hexagonal MoTiP₂ (space group P6₃/mmc) by PET-OMat-S (machine-learned potential) -> shear modulus (Hill average) 112.1 GPa, Young's modulus (Hill average) 274.3 GPa, elastic constant C11 246.5 GPa, elastic constant C12 81.92 GPa, elastic constant C13 129.6 GPa, elastic constant C33 368.6 GPa
monoclinic SnCd₂O₄ (space group C2/m) by PBEsol (remark: doubtful: two programs disagree under PBEsol) -> shear modulus (Hill average) 31.85 GPa, Young's modulus (Hill average) 84.53 GPa, Poisson's ratio (Hill average) 0.327, longitudinal speed of sound in a polycrystal 4.141 km/s, transverse speed of sound in a polycrystal 2.099 km/s, elastic Debye temperature 295.1 K
rhombohedral AuK₅P₂ (space group R-3m) by PET-OMat-S (machine-learned potential) -> shear modulus (Hill average) 8.80 GPa, Young's modulus (Hill average) 22.96 GPa, elastic constant C11 35.10 GPa, elastic constant C12 17.40 GPa, elastic constant C13 6.19 GPa, elastic constant C33 46.84 GPa
trigonal CuSrO₆I (space group P312) by SevenNet-0+D3(BJ) (machine-learned potential) -> shear modulus (Hill average) 33.10 GPa, Young's modulus (Hill average) 87.93 GPa, elastic constant C11 149.7 GPa, elastic constant C12 79.85 GPa, elastic constant C13 53.96 GPa, elastic constant C33 110.9 GPa